Compound; Symmetry; Theory; Total energy with respect to the P21/m structure [meV per atom]
AlSBr; R3m; r2SCAN+D3(BJ); 8.03